{"compound": "Ti2Zn5Sn", "space_group": "Pbam, No. 55", "method": "r²SCAN", "elastic stiffness C11 [GPa]": 199, "elastic stiffness C12 [GPa]": 51.5, "elastic stiffness C13 [GPa]": 73.9, "elastic stiffness C22 [GPa]": 200, "elastic stiffness C23 [GPa]": 74.9, "elastic stiffness C33 [GPa]": 188}
{"compound": "SrSn3Se4", "space_group": "Pm, No. 6", "method": "r2SCAN+rVV10", "elastic stiffness C44 [GPa]": 14.1, "elastic stiffness C55 [GPa]": 12.2, "elastic stiffness C66 [GPa]": 42.9, "elastic stiffness C15 [GPa]": 4.6, "elastic stiffness C25 [GPa]": -1.0, "elastic stiffness C35 [GPa]": 7.4}
{"compound": "Mg5Rh2", "space_group": "P63/mmc", "method": "r²SCAN", "elastic stiffness C11 [GPa]": 114, "elastic stiffness C12 [GPa]": 56.9, "elastic stiffness C13 [GPa]": 54.7, "elastic stiffness C33 [GPa]": 130, "elastic stiffness C44 [GPa]": 40.0}
{"compound": "La5Au2Zn", "space_group": "I4/mcm, No. 140", "method": "r²SCAN", "elastic stiffness C11 [GPa]": 65.5, "elastic stiffness C12 [GPa]": 39.4, "elastic stiffness C13 [GPa]": 32.3, "elastic stiffness C33 [GPa]": 38.7, "elastic stiffness C44 [GPa]": 19.6, "elastic stiffness C66 [GPa]": 16.2}
{"compound": "ordered RhSn0.75Ge0.25", "space_group": "Pm, No. 6", "method": "r²SCAN", "elastic stiffness C11 [GPa]": 262, "elastic stiffness C12 [GPa]": 128, "elastic stiffness C13 [GPa]": 111, "elastic stiffness C22 [GPa]": 159, "elastic stiffness C23 [GPa]": 113, "elastic stiffness C33 [GPa]": 151}
{"compound": "Mn7ZnN2", "space_group": "P4/mmm", "method": "r²SCAN", "elastic stiffness C11 [GPa]": 275, "elastic stiffness C12 [GPa]": 52.4, "elastic stiffness C13 [GPa]": 65.4, "elastic stiffness C33 [GPa]": 301, "elastic stiffness C44 [GPa]": 84.7, "elastic stiffness C66 [GPa]": 84.0}
{"compound": "Sr2TaO3N", "space_group": "Immm, No. 71", "method": "r²SCAN", "elastic stiffness C11 [GPa]": 307, "elastic stiffness C12 [GPa]": 61.3, "elastic stiffness C13 [GPa]": 84.2, "elastic stiffness C22 [GPa]": 326, "elastic stiffness C23 [GPa]": 72.4, "elastic stiffness C33 [GPa]": 262}
{"compound": "Gd3TaO7", "space_group": "P-1", "method": "r²SCAN", "elastic stiffness C44 [GPa]": 78.2, "elastic stiffness C55 [GPa]": 93.7, "elastic stiffness C66 [GPa]": 84.8, "elastic stiffness C14 [GPa]": 5.5, "elastic stiffness C15 [GPa]": -3.4, "elastic stiffness C16 [GPa]": 3.2}
{"compound": "FeB-type MnB", "space_group": "Pnma", "method": "r²SCAN", "elastic stiffness C44 [GPa]": 228, "elastic stiffness C55 [GPa]": 186, "elastic stiffness C66 [GPa]": 230}
{"compound": "LaNiCuIn5", "space_group": "Imm2, No. 44", "method": "r²SCAN", "elastic stiffness C44 [GPa]": 31.1, "elastic stiffness C55 [GPa]": 31.2, "elastic stiffness C66 [GPa]": 44.4}
{"compound": "Gd2NBr3", "space_group": "P-1, No. 2", "method": "r2SCAN+rVV10", "elastic stiffness C24 [GPa]": 5.0, "elastic stiffness C25 [GPa]": -3.0, "elastic stiffness C26 [GPa]": 0.0, "elastic stiffness C34 [GPa]": -11.8, "elastic stiffness C35 [GPa]": 13.5, "elastic stiffness C36 [GPa]": -8.3}
{"compound": "TlHPO3", "space_group": "P2_1/c, No. 14", "method": "r²SCAN", "elastic stiffness C44 [GPa]": 19.1, "elastic stiffness C55 [GPa]": 13.7, "elastic stiffness C66 [GPa]": 12.1, "elastic stiffness C15 [GPa]": -0.8, "elastic stiffness C25 [GPa]": -3.9, "elastic stiffness C35 [GPa]": 0.1}
{"compound": "Na3MoO3F3", "space_group": "R3, No. 146", "method": "r²SCAN", "elastic stiffness C15 [GPa]": -5.3}
{"compound": "K5AgO2Te", "space_group": "P4/mmm", "method": "r2SCAN+rVV10", "elastic stiffness C11 [GPa]": 47.9, "elastic stiffness C12 [GPa]": 9.6, "elastic stiffness C13 [GPa]": 16.0, "elastic stiffness C33 [GPa]": 56.9, "elastic stiffness C44 [GPa]": 7.6, "elastic stiffness C66 [GPa]": 10.9}
{"compound": "Sr4V4O11", "space_group": "Pm, No. 6", "method": "r2SCAN+U", "elastic stiffness C11 [GPa]": 236, "elastic stiffness C12 [GPa]": 102, "elastic stiffness C13 [GPa]": 73.4, "elastic stiffness C22 [GPa]": 284, "elastic stiffness C23 [GPa]": 98.0, "elastic stiffness C33 [GPa]": 238}
{"compound": "LaCoZr2N4", "space_group": "Cmcm, No. 63", "method": "r²SCAN", "elastic stiffness C44 [GPa]": 101, "elastic stiffness C55 [GPa]": 106, "elastic stiffness C66 [GPa]": 119}
{"compound": "TiV2Te6", "space_group": "C2/m, No. 12", "method": "r2SCAN+rVV10", "elastic stiffness C11 [GPa]": 46.1, "elastic stiffness C12 [GPa]": 26.1, "elastic stiffness C13 [GPa]": 20.0, "elastic stiffness C22 [GPa]": 77.9, "elastic stiffness C23 [GPa]": 19.8, "elastic stiffness C33 [GPa]": 72.1}
{"compound": "SrZnCo(PO4)2", "space_group": "P-1", "method": "r2SCAN+U", "elastic stiffness C11 [GPa]": 175, "elastic stiffness C12 [GPa]": 69.9, "elastic stiffness C13 [GPa]": 67.9, "elastic stiffness C22 [GPa]": 109, "elastic stiffness C23 [GPa]": 63.1, "elastic stiffness C33 [GPa]": 147}
{"compound": "Ca3AgIn3Si2", "space_group": "P-62m, No. 189", "method": "r²SCAN", "elastic stiffness C11 [GPa]": 104, "elastic stiffness C12 [GPa]": 34.2, "elastic stiffness C13 [GPa]": 31.6, "elastic stiffness C33 [GPa]": 114, "elastic stiffness C44 [GPa]": 46.5}
{"compound": "C4H6CdO2S4", "space_group": "C2/c, No. 15", "method": "r2SCAN+rVV10", "elastic stiffness C11 [GPa]": 40.7, "elastic stiffness C12 [GPa]": 15.6, "elastic stiffness C13 [GPa]": 9.5, "elastic stiffness C22 [GPa]": 29.7, "elastic stiffness C23 [GPa]": 7.2, "elastic stiffness C33 [GPa]": 27.6}
{"compound": "CaRhCu", "space_group": "Imma, No. 74", "method": "r²SCAN", "elastic stiffness C44 [GPa]": 49.3, "elastic stiffness C55 [GPa]": 58.2, "elastic stiffness C66 [GPa]": 33.8}
{"compound": "Sr2CuAuP2", "space_group": "P-6m2, No. 187", "method": "r²SCAN", "elastic stiffness C11 [GPa]": 147, "elastic stiffness C12 [GPa]": 48.1, "elastic stiffness C13 [GPa]": 41.6, "elastic stiffness C33 [GPa]": 95.0, "elastic stiffness C44 [GPa]": 38.3}
{"compound": "Mg3FeAl8Si10O36", "space_group": "C2", "method": "r2SCAN+U", "elastic stiffness C44 [GPa]": 43.5, "elastic stiffness C55 [GPa]": 51.2, "elastic stiffness C66 [GPa]": 60.6, "elastic stiffness C15 [GPa]": -0.6, "elastic stiffness C25 [GPa]": -0.2, "elastic stiffness C35 [GPa]": -0.5}
{"compound": "Sc(OH)Br2·5H2O", "space_group": "P-1, No. 2", "method": "r2SCAN+rVV10", "elastic stiffness C11 [GPa]": 23.8, "elastic stiffness C12 [GPa]": 15.2, "elastic stiffness C13 [GPa]": 23.2, "elastic stiffness C22 [GPa]": 44.1, "elastic stiffness C23 [GPa]": 24.8, "elastic stiffness C33 [GPa]": 46.9}
{"compound": "Tl2Mn(SO4)2·6H2O", "space_group": "P2_1/c, No. 14", "method": "r2SCAN+U+rVV10", "elastic stiffness C44 [GPa]": 8.9, "elastic stiffness C55 [GPa]": 13.4, "elastic stiffness C66 [GPa]": 4.7, "elastic stiffness C15 [GPa]": -6.2, "elastic stiffness C25 [GPa]": -0.4, "elastic stiffness C35 [GPa]": -3.3}
{"compound": "SrAs2P", "space_group": "C2/m, No. 12", "method": "r²SCAN", "elastic stiffness C46 [GPa]": 5.9}
{"compound": "trivanadium heptoxide", "space_group": "I4/mmm, No. 139", "method": "r2SCAN+U", "elastic stiffness C11 [GPa]": 218, "elastic stiffness C12 [GPa]": 115, "elastic stiffness C13 [GPa]": 137, "elastic stiffness C33 [GPa]": 389, "elastic stiffness C44 [GPa]": 68.1, "elastic stiffness C66 [GPa]": 64.9}
{"compound": "SrAu5Zn", "space_group": "I-4m2, No. 119", "method": "r²SCAN", "remark": "elastically unstable", "elastic stiffness C11 [GPa]": 99.7, "elastic stiffness C12 [GPa]": 126, "elastic stiffness C13 [GPa]": 73.6, "elastic stiffness C33 [GPa]": 183, "elastic stiffness C44 [GPa]": 18.1, "elastic stiffness C66 [GPa]": 14.0}
{"compound": "BaNiCu2", "space_group": "R3m, No. 160", "method": "r²SCAN", "elastic stiffness C11 [GPa]": 142, "elastic stiffness C12 [GPa]": 55.5, "elastic stiffness C13 [GPa]": 23.0, "elastic stiffness C33 [GPa]": 103, "elastic stiffness C44 [GPa]": 8.2, "elastic stiffness C14 [GPa]": 3.0}
{"compound": "Lu11Y5O24", "space_group": "C2, No. 5", "method": "r²SCAN", "elastic stiffness C11 [GPa]": 261, "elastic stiffness C12 [GPa]": 119, "elastic stiffness C13 [GPa]": 98.6, "elastic stiffness C22 [GPa]": 240, "elastic stiffness C23 [GPa]": 120, "elastic stiffness C33 [GPa]": 261}
{"compound": "CaLa4S5", "space_group": "I4/m, No. 87", "method": "r2SCAN+rVV10", "elastic stiffness C16 [GPa]": 28.4}
{"compound": "ScMgZr", "space_group": "I4mm, No. 107", "method": "r²SCAN", "elastic stiffness C11 [GPa]": 110, "elastic stiffness C12 [GPa]": 27.3, "elastic stiffness C13 [GPa]": 47.0, "elastic stiffness C33 [GPa]": 76.7, "elastic stiffness C44 [GPa]": 56.0, "elastic stiffness C66 [GPa]": 26.5}